Compound  Symmetry  Case  Theory  E_f(q = 0, EF = E_VBM) [eV]  E_f(q = -1, EF = E_VBM) [eV]
AlGaP2  P-4m2  carbon substituting for phosphorus, in the growth that favours it most  r²SCAN with HSE06 band edges  2.35  2.41